First-principles data

formula; symmetry; functional; Re ε_r at 633 nm wavelength; optical dielectric constant (imaginary part, 633 nm)
Ca3PtN; Pnma; r2SCAN; 3.5; 6.1
As2 Ni1 Pd3; Ibam, #72; r2SCAN; -0.66; 14
Hf2 Nb1 Zr1; P4/mmm, #123; r2SCAN; -7.4; 10
Ag6 Ga8 Sn1; R-3, #148; r2SCAN; -30; 23
In3 La3 Pd2 Zn1; P-62m, #189; r2SCAN; -4.2; 21
Ca2 Cu3 Ga1 Ge4; P-4m2, #115; r2SCAN; 5.5; 16
As2 Pd2 Yb1; I4/mmm, #139; r2SCAN; -2.4; 14
Al1 Pd1 Sc2; Fm-3m, #225; r2SCAN; 2.7; 8.7
Al3 Ge2 La1; P6_3/mmc, #194; r2SCAN; -9.6; 19
Nd2Zn15Ge2; R-3m; r2SCAN; -1.4; 29
Bi4 La2 Rh1; P-4m2, #115; r2SCAN+rVV10; -4.6; 7.7
Al2 Ir2 Sr1; P4/nmm, #129; r2SCAN; 1.1; 24
Cr2 Mn1 Ni9; P4/mmm, #123; r2SCAN; 8.6; 30
As1 Ba2 Bi1 Zn1; Cmc2_1, #36; r2SCAN+rVV10; 16; 9.4
Ca3 In3 Pd1 Sn2; P-62m, #189; r2SCAN; -5.1; 27
Hf1 Mo5 Ta4; P4/mmm, #123; r2SCAN; -3.0; 15